Task: estimate the r2SCAN+rVV10 result for SrPt2SnBi in P21/m.
Answer: unscreened plasma frequency 3.78 eV, root-mean-square Fermi velocity 5.35 ×10⁵ m/s, ρλ 20.3 ×10⁻¹⁶ Ω m², lowest Drude plasma frequency 2.53 eV, highest plasma frequency ω_p in any direction 4.43 eV and product of bulk resistivity and mean free path (ρ_0λ) along the optimal axis 14.5 ×10⁻¹⁶ Ω m²

Q: What does DFT (r2SCAN) give for La4As3O4 in Amm2, orthorhombic?
A: The unscreened plasma frequency is 1.61 eV, the root-mean-square Fermi velocity is 5.56 ×10⁵ m/s, the ρλ is 106 ×10⁻¹⁶ Ω m², the lowest Drude plasma frequency is 0.22 eV, the highest plasma frequency ω_p in any direction is 2.73 eV and the product of bulk resistivity and mean free path (ρ_0λ) along the optimal axis is 37.3 ×10⁻¹⁶ Ω m².

Task: estimate the r2SCAN+rVV10 result for SrIn3Bi3 in P21/m.
Answer: unscreened plasma frequency 3.61 eV, root-mean-square Fermi velocity 6.13 ×10⁵ m/s, ρλ 24.9 ×10⁻¹⁶ Ω m², lowest Drude plasma frequency 2.14 eV, highest plasma frequency ω_p in any direction 4.36 eV and product of bulk resistivity and mean free path (ρ_0λ) along the optimal axis 17.5 ×10⁻¹⁶ Ω m²

Task: estimate the DFT (r2SCAN) result for La8RuGa2 in C2/m, monoclinic.
Answer: unscreened plasma frequency 2.32 eV, root-mean-square Fermi velocity 2.86 ×10⁵ m/s, ρλ 28.0 ×10⁻¹⁶ Ω m², lowest Drude plasma frequency 2.09 eV, highest plasma frequency ω_p in any direction 2.63 eV and product of bulk resistivity and mean free path (ρ_0λ) along the optimal axis 22.7 ×10⁻¹⁶ Ω m²

Task: estimate the DFT (r2SCAN) result for ZrFe4Ge2 in Pnnm.
Answer: unscreened plasma frequency 3.11 eV, root-mean-square Fermi velocity 3.61 ×10⁵ m/s, ρλ 21.3 ×10⁻¹⁶ Ω m², lowest Drude plasma frequency 2.71 eV, highest plasma frequency ω_p in any direction 3.45 eV and product of bulk resistivity and mean free path (ρ_0λ) along the optimal axis 16.9 ×10⁻¹⁶ Ω m²

Q: What does DFT (r2SCAN) give for ScTiAu4Ga2 in P4/mmm, tetragonal?
A: The unscreened plasma frequency is 4.80 eV, the root-mean-square Fermi velocity is 6.94 ×10⁵ m/s, the ρλ is 15.2 ×10⁻¹⁶ Ω m², the lowest Drude plasma frequency is 4.67 eV, the highest plasma frequency ω_p in any direction is 4.87 eV and the product of bulk resistivity and mean free path (ρ_0λ) along the optimal axis is 14.8 ×10⁻¹⁶ Ω m².

Q: What does DFT (r2SCAN) give for La6AuN in R-3?
A: The unscreened plasma frequency is 1.82 eV, the root-mean-square Fermi velocity is 2.47 ×10⁵ m/s, the ρλ is 39.9 ×10⁻¹⁶ Ω m², the lowest Drude plasma frequency is 1.73 eV, the highest plasma frequency ω_p in any direction is 1.98 eV and the product of bulk resistivity and mean free path (ρ_0λ) along the optimal axis is 35.4 ×10⁻¹⁶ Ω m².

Q: What does DFT (r2SCAN) give for Mg5Pd2 in P6_3/mmc, hexagonal?
A: The unscreened plasma frequency is 4.92 eV, the root-mean-square Fermi velocity is 6.73 ×10⁵ m/s, the ρλ is 14.7 ×10⁻¹⁶ Ω m², the lowest Drude plasma frequency is 4.36 eV, the highest plasma frequency ω_p in any direction is 5.89 eV and the product of bulk resistivity and mean free path (ρ_0λ) along the optimal axis is 11.1 ×10⁻¹⁶ Ω m².

Task: estimate the DFT (r2SCAN) result for SrMg4Pt2 in P4_2/mnm, tetragonal.
Answer: unscreened plasma frequency 4.86 eV, root-mean-square Fermi velocity 6.79 ×10⁵ m/s, ρλ 15.9 ×10⁻¹⁶ Ω m², lowest Drude plasma frequency 4.69 eV, highest plasma frequency ω_p in any direction 5.18 eV and product of bulk resistivity and mean free path (ρ_0λ) along the optimal axis 13.2 ×10⁻¹⁶ Ω m²

Q: What does DFT (r2SCAN) give for SrAlSi2 in Pnma?
A: The unscreened plasma frequency is 1.57 eV, the root-mean-square Fermi velocity is 3.17 ×10⁵ m/s, the ρλ is 70.8 ×10⁻¹⁶ Ω m², the lowest Drude plasma frequency is 1.07 eV, the highest plasma frequency ω_p in any direction is 2.09 eV and the product of bulk resistivity and mean free path (ρ_0λ) along the optimal axis is 45.8 ×10⁻¹⁶ Ω m².

Q: What does DFT (r2SCAN) give for Nb3Mn8Ir in P3m1, trigonal?
A: The unscreened plasma frequency is 0.85 eV, the root-mean-square Fermi velocity is 0.75 ×10⁵ m/s, the ρλ is 56.5 ×10⁻¹⁶ Ω m², the lowest Drude plasma frequency is 0.80 eV, the highest plasma frequency ω_p in any direction is 0.94 eV and the product of bulk resistivity and mean free path (ρ_0λ) along the optimal axis is 48.7 ×10⁻¹⁶ Ω m².

Q: What does DFT (r2SCAN) give for Ag3Ni2O4 in P6_3/mmc, hexagonal?
A: The unscreened plasma frequency is 2.95 eV, the root-mean-square Fermi velocity is 2.96 ×10⁵ m/s, the ρλ is 21.0 ×10⁻¹⁶ Ω m², the lowest Drude plasma frequency is 1.09 eV, the highest plasma frequency ω_p in any direction is 3.53 eV and the product of bulk resistivity and mean free path (ρ_0λ) along the optimal axis is 15.0 ×10⁻¹⁶ Ω m².